HSE06 gives the (101) surface of Ba2CaSi4B2O14 (I-42m) (ending in SiO over O, from the bulk band edges) a surface ionization potential (IP) of 7.02 eV.